Simulation summary

According to HISS, Nb$_2$W$_3$Mo$_4$ in #164 has a unit-cell volume (9 atoms) of 143.1 Å³.

At the HISS level, Sc4AsSe4 in I4/m shows a unit-cell volume (Z = 2) of 400.4 Å³.